NaNbN2 (R-3m, #166)
functional: r²SCAN
crystallographic density Dx: 4.98 g/cm3
signed distance to the hull of all other phases (positive above): 14 meV atom⁻¹